With r2SCAN+rVV10, we obtain for Eu₂H₂IBr (P4mm) a cell volume (6 atoms) of 133.9 Å³.
Calculations on SrPdH₃ (Pm3̄m) with PBEsol yield a cell volume of 54.55 Å³ and a number of formula units Z of 1.
With PET-OMat-S (machine-learned potential), we obtain for In₃AlN₃As (P3m1) a cell volume of 137.4 Å³, a number of formula units Z of 1 and a volume per atom of 17.17 Å³.
With r2SCAN+D3(BJ), we obtain for Hf3GeO8 (I-42m) a cell volume of 257.5 Å³ and a number of formula units Z of 2.
Calculations on V2MoS6 (C2/m) with r2SCAN+rVV10 yield a cell volume (Z = 2) of 320.9 Å³.
Calculations on KAgSe (P6₃/mmc) with HSEsol yield a cell volume of 159.8 Å³ and a number of formula units Z of 2.
With PET-OMat-S (machine-learned potential), we obtain for W₄C₃ (R3̄m) a cell volume (hexagonal axes) of 240.2 Å³ and a number of atoms in the cell of 21.
With r2SCAN+D4, we obtain for MgCdTe₂ (Pmc2₁) a cell volume (8 atoms) of 272.9 Å³ and a volume per atom of 34.12 Å³.
Calculations on B2 MgLa (Pm-3m) with HSE06 yield a cell volume (2 atoms) of 63.52 Å³.
With PET-MAD-S 1.6 (machine-learned potential), we obtain for SrPtAs (I4₁md) a cell volume of 280.6 Å³ and a number of formula units Z of 4.
With r2SCAN, we obtain for Zn₂AsN₃ (Cmc2₁) a cell volume of 275.6 Å³ and a number of atoms in the cell of 24.
With PBEsol, we obtain for chromium arsenate (CrAsO₄) (Cmcm) (remark: not the ground state) a cell volume of 265.6 Å³ and a number of formula units Z of 4.
Calculations on SrBeSbH (P3m1) with r2SCAN+rVV10 yield a cell volume (4 atoms) of 75.68 Å³.
With MACE-MPA-0 (machine-learned potential), we obtain for NaSrPbNbO₆ (F4̄3m) a cell volume of 575.0 Å³ and a number of formula units Z of 4.
Calculations on TaNb₄Ge₃ (I4/mcm) with r2SCAN yield a cell volume of 533.1 Å³ and a number of formula units Z of 4.
Calculations on Co₃Be₃BP₂ (P6̄2m) with r2SCAN yield a cell volume of 82.17 Å³, a number of atoms in the cell of 9 and a volume per atom of 9.130 Å³.
Calculations on La₂Ni₃PtSi₃Ge (P4̄m2) with HISS yield a cell volume of 165.5 Å³ and a number of formula units Z of 1.
Calculations on antimony(III) oxide (Sb₂O₃) (P4₂/nmc) with r2SCAN yield a cell volume (Z = 4) of 334.8 Å³.
With PBEsol, we obtain for Nb₂Co₂In (P4/mbm) a cell volume of 148.7 Å³ and a number of formula units Z of 2.
Calculations on TiRuIr2O8 (Cmm2) with SevenNet-0 (machine-learned potential) yield a cell volume (Z = 2) of 262.2 Å³ and a volume per atom of 10.93 Å³.
Calculations on K2Ti7Cr2O19 (C2/m) with PBE+U yield a cell volume of 733.8 Å³ and a number of formula units Z of 2.
With PBE, we obtain for CoFe (R-3m) a cell volume (hexagonal axes) of 68.09 Å³ and a number of formula units Z of 3.
Calculations on barium tungstate (BaWO₄) (I4₁/amd) with HSE06 yield a cell volume (Z = 4) of 465.2 Å³.
With PBEsol, we obtain for Mg5Si (P-62m) a cell volume of 123.4 Å³, a number of atoms in the cell of 6 and a volume per atom of 20.56 Å³.